First-principles data

Electron carriers in monoclinic Ag₃RbS₂ [C2/m] was studied in r2SCAN + SOC (remark: The undoped crystal's own electrons and holes change the coefficient by 10 μV/K or more up to 10¹⁸ per cm³ at 600 K and up to 10¹⁹ at 900 K, and the second set's often at heavier doping and lower temperature too. Those values hang on the gap, and on giving electrons and holes the same relaxation time. r2SCAN usually makes a gap too narrow. HSE06 gives these bands a gap of 1.15 eV), where its Seebeck coefficient (1e+18 cm⁻³ doping, 600 K) equals -400 uV/K, its Seebeck coefficient (1e+19 cm⁻³ doping, 600 K) equals -223 uV/K and its Seebeck coefficient (1e+20 cm⁻³ doping, 600 K) equals -84 uV/K.
tetragonal BaCa₄Te₅ [I4/mmm] was studied in r2SCAN+rVV10, where its formation energy per atom equals -1.9 eV/atom.
The (1 0 0) face of orthorhombic Cd₂PtBa [Cmcm] (Cd2PtBa termination above Cd2PtBa) was studied in r2SCAN, where its direction-averaged surface stress (tensile positive) equals 0.8 N/m.
VSe5 [Cmcm] (at 600 K) was studied in r2SCAN+rVV10, where its v_median of heat carriers along the axis of smallest κ equals 1.5 km s⁻¹ and its median lifetime of phonons carrying heat along the worst-conducting direction equals 19 ps.
Within r2SCAN, the (112̄0) face of hexagonal YSrSi₄N₇ [P6₃mc] (N (out of SiN₂) termination above SiN (out of SiN₂) and SrYSi₂N₃, from the bulk band edges) is found to have an E_vac − E_CBM of 2.7 eV.
Within PET-OMat-S (machine-learned potential), TiNiCoAl [F-43m] (remark: without LO-TO splitting) is found to have a highest-frequency Γ mode without LO–TO splitting of 324 cm-1.
Within r2SCAN + SOC, tetragonal IrCoCr₂ [P4/mmm] is found to have a magnetocrystalline anisotropy constant of 2.20 MJ/m³, a magnetic anisotropy energy (MAE) of 0.23 meV per magnetic atom, a μ₀H_K of 24 T, a magnetic hardness parameter √(K/(μ₀M_s²)) of 7.08, a theoretical maximum energy product of 11 kJ/m³ and a total spin magnetisation (μ₀M_spin) of 0.23 T.
Within r2SCAN, tetragonal Ni₁₂SiSb₃ [P4/mmm] is found to have a nickel 3d density of states at the Fermi energy per eV per nickel atom of 0.81, a silicon 3p density of states at the Fermi energy per eV per silicon atom of 0.24, an antimony 5s density of states at the Fermi energy per eV per antimony atom of 0.021 and an antimony 5p density of states at the Fermi energy per eV per antimony atom of 0.57.
monoclinic Ga₃RbBr₈ [C2/m] was studied in HSE06, where its computed VBM–CBM gap equals 4.1 eV.
Within r2SCAN+rVV10, BaInAs [P3m1] is found to have an electron eff. mass (ab plane) of 0.42 mₑ and a c-axis electron effective mass of 0.77 mₑ.
orthorhombic PtRhMoV [Pmmm] was studied in r2SCAN, where its bare plasma frequency ωpl equals 6.15 eV, its rms Fermi velocity ⟨v_F²⟩^(1/2) equals 6.33 ×10⁵ m/s, its product of resistivity and mean free path equals 8.57 ×10⁻¹⁶ Ω m², its smallest intraband plasma frequency equals 6.03 eV, its highest plasma frequency ωp in any direction equals 6.28 eV and its best-axis ρλ equals 8.41 ×10⁻¹⁶ Ω m².
Within r2SCAN+rVV10, triclinic MoK₂TeF₁₂ [P1] is found to have a shear modulus μ of 12 GPa and a Young's modulus E of 31 GPa.
CsIn3F10 [Pmma] was studied in r2SCAN, where its computed Eg (direct) equals 4.69 eV.
Within r2SCAN, FeSi-type MnSi is found to have a shear modulus μ of 107 GPa and a Young's modulus E of 269 GPa.
Within HSE06, a Sn vacancy in tetragonal SnMgAg₂S₄ [I4̄] is found to have a (1-/2+) CTL above the VBM of 0.99 eV, a (1-/2+) CTL below the CBM of 0.93 eV, a (2-/1-) CTL above the VBM of 1.37 eV and a (2-/1-) CTL below the CBM of 0.55 eV.
Within r2SCAN, tetragonal SnGa₃Pt₁₂ [P4/mmm] (remark: metallic, and in good metals electrons carry most of the heat) is found to have a B/G of 2.82, a longitudinal acoustic velocity of 4.37 km s⁻¹, a shear wave velocity of 2.15 km s⁻¹, an average elastic wave velocity vm of 2.41 km s⁻¹, a Debye temp. of 289 K and a lower limit of lattice thermal conductivity of 0.78 W/m·K.